First-principles data

When Ba4CuAuSi6 (Fmm2) is calculated with SevenNet-0 (machine-learned potential), the wavenumber of the lowest-lying optical phonon at the Brillouin zone centre (negative if imaginary) is 41.03 cm-1.
We ran AM05 on AgRbSi2 (P4/mmm, tetragonal) and found that its wavenumber of the lowest-lying optical phonon at the Brillouin zone centre (negative if imaginary) is 29.32 cm-1.
When Sr2CAs2ClBr (Cm, monoclinic) (-1.5% uniaxial strain along [010], other dimensions held) is calculated with PBEsol, the wavenumber of the lowest-lying optical phonon at the Brillouin zone centre (negative if imaginary) is 33.46 cm-1.
We ran PBEsol on SiGe (P3m1) (at 1.5 GPa) and found that its wavenumber of the lowest-lying optical phonon at the Brillouin zone centre (negative if imaginary) is 56.37 cm-1.
We ran PBEsol on CrW4V5 (P4/mmm, tetragonal) and found that its wavenumber of the lowest-lying optical phonon at the Brillouin zone centre (negative if imaginary) is 39.96 cm-1.
We ran PET-OMat-S (machine-learned potential) on Au3Ru (Pm-3m, cubic) and found that its wavenumber of the lowest-lying optical phonon at the Brillouin zone centre (negative if imaginary) is 78.81 cm-1.
We ran HSE12 on SrAuCuGe2 (I-4m2) (+0.75% biaxial strain in the (001) plane) and found that its wavenumber of the lowest-lying optical phonon at the Brillouin zone centre (negative if imaginary) is 40.50 cm-1.
We ran PET-OMAD-S (machine-learned potential) on RuLaNaH6 (F-43m, cubic) and found that its wavenumber of the lowest-lying optical phonon at the Brillouin zone centre (negative if imaginary) is 129.3 cm-1.